Calculations on Ba₂Al₂O₅ in #74 with r2SCAN yield an energy spacing of the two uppermost valence bands of 0.03 eV.
With r2SCAN, we obtain for LaRuGa6 in P4/mmm a Fermi-level DOS projected onto La 5d orbitals (per eV per La atom) of 0.41, a Fermi-level DOS projected onto La 4f orbitals (per eV per La atom) of 0.14, a Fermi-level DOS projected onto Ru 4d orbitals (per eV per Ru atom) of 0.91, a Fermi-level DOS projected onto Ga 4s orbitals (per eV per Ga atom) of 0.028 and a Fermi-level DOS projected onto Ga 4p orbitals (per eV per Ga atom) of 0.26.
With HSE06, we obtain for NiCu₄ in #87 an electronic DOS in a window of about ±0.4 eV centered on the Fermi energy of 0.308 states/eV per atom.
Calculations on WCl3 in P1 with r²SCAN+U+rVV10 yield a W 5d orbital occupancy per atom of 4.5, a band center ε_5d − E_VBM of occupied W states of -3.30 eV, a Cl 3p orbital occupancy per atom of 5.3 and a band center ε_3p − E_VBM of occupied Cl states of -3.09 eV.
Calculations on K₃Nb₂BiO₉ in #164 with PBEsol yield a shear modulus (VRH average) of 104.8 GPa, a VRH-averaged elastic modulus E of 258.5 GPa, a C11 of 294.4 GPa, a C12 of 84.80 GPa and a C13 of 106.9 GPa.
With r²SCAN+rVV10, we obtain for CsSc₅Hf₂S₁₂ in #12 a shear elastic modulus of 22 GPa and a Young's modulus (Y) of 55 GPa.
Calculations on BaGdF₅ in #15 with r2SCAN yield an E_VBM − E_VBM(opposite spin) of 0.34 eV and an energy separation between the spin-up and spin-down conduction band minima of 1.21 eV.
Calculations on the palladium(110) (Fm3̄m)/indium germanate (110) (C2/m) interface with r²SCAN+rVV10 yield a shortest interatomic distance across the interface of 2.13 angstrom and an interfacial dipole energy of -0.747 eV.